InGaSSe (Pm) by SevenNet-l3i5+D3(BJ) (machine-learned potential) → conventional cell volume 410.8 Å³, number of formula units Z 4, volume per atom 25.68 Å³